crystal	functional	work of separation [J/m²]	shortest distance across [Å]	interface dipole [eV]
PbTi3O7(001)/BeS(111)B junction	r²SCAN+rVV10	1.23	1.54	-2.09